Simulation summary

## antifluorite Li2Se (space group Fm-3m, #225)
DFT-PBE results
unit cell volume: 217.1 Å³
number of formula units Z: 4

## orthorhombic Ag2ZrSe3 (silver zirconium selenide) (space group Cmc2_1, #36)
MACE-MPA-0 (machine-learned potential) results
unit cell volume: 667.7 Å³
number of atoms in the cell: 24
volume per atom: 27.82 Å³

## SrHfS3 (space group P4mm)
DFT-r2SCAN results
unit cell volume (Z = 1): 123.0 Å³

## orthorhombic ordered Ba0.5Sr0.5HfO3 (space group Pmm2, #25)
DFT-PBE results
unit cell volume (10 atoms): 146.0 Å³

## tetragonal LiCuGa2Te4 (lithium copper gallium telluride) (space group I-4, #82)
DFT-PBEsol results
unit cell volume (Z = 2): 445.7 Å³
volume per atom: 27.86 Å³

## Cs2RbI3Br6 (space group C2/m)
DFT-HSE06 results
unit cell volume (24 atoms): 1001 Å³

## tetragonal NaBiSe2 (sodium bismuth selenide) (space group P4_12_12, #92)
r2SCAN+rVV10 results
unit cell volume: 422.7 Å³
number of formula units Z: 4

## monoclinic RhTe3 (rhodium telluride) (space group P2_1/c, #14)
r2SCAN+rVV10 results
unit cell volume (Z = 4): 404.6 Å³